- Sr2FeAs2O6 in C2/m: r2SCAN+U C44 10.7 GPa, C55 45.0 GPa, C66 41.7 GPa, C15 23.0 GPa, C25 -2.2 GPa, C35 -2.9 GPa
- amorphous La2O3, interstitial K, mean over sites: DFT-r2SCAN (remark: the same calculation in HSE06 failed its lab check; a learned potential made the glass) (+/0) defect level above the top of the valence band 3.28 eV
- Ba8GaSn2 in C2/m: DFT-r2SCAN Ba–Ga nearest-neighbor distance 3.50 angstrom, Ba–Sn nearest-neighbor distance 3.50 angstrom
- hexagonal diamond Si in P63/mmc, under +2.25% shear between [0001] and [1-100]: modified Tersoff (force field) strain energy per atom 1.866 meV per atom, tangential stress 1.322 GPa